Computed values

Within r2SCAN + SOC, holes in Ruddlesden-Popper Ba2SnO4 (space group I4/mmm) is found to have a Seebeck coefficient at room temperature and a carrier concentration of 1e+18 cm⁻³ of 726 μV K⁻¹, a Seebeck coefficient at room temperature and a carrier concentration of 1e+19 cm⁻³ of 528 μV K⁻¹, a Seebeck coefficient at room temperature and a carrier concentration of 1e+20 cm⁻³ of 332 μV K⁻¹ and a Seebeck coefficient at room temperature and a carrier concentration of 1e+21 cm⁻³ of 152 μV K⁻¹.